DFT results

Crystal  Symmetry  Functional  ωp,a [eV]  Plasma frequency along the b axis [eV]  Plasma frequency along the c axis [eV]  Maximum directional plasma frequency ωp,max [eV]
Ba4Pd  I4/mmm  r²SCAN+rVV10  1.83  1.83  2.37  2.37
Hf3Ir  I-42m  r²SCAN+rVV10  1.53  1.53  2.29  2.29